| Formula | Space group | System | Functional | S (900 K, doping 1e+18 cm⁻³) [μV K⁻¹] | S (900 K, doping 1e+19 cm⁻³) [μV K⁻¹] | S (900 K, doping 1e+20 cm⁻³) [μV K⁻¹] | S (900 K, doping 1e+21 cm⁻³) [μV K⁻¹] |
|---|---|---|---|---|---|---|---|
| monoclinic CsLiSO3·2H2O | Cm | hole carriers | r2SCAN with spin–orbit coupling | 806 | 607 | 408 | 206 |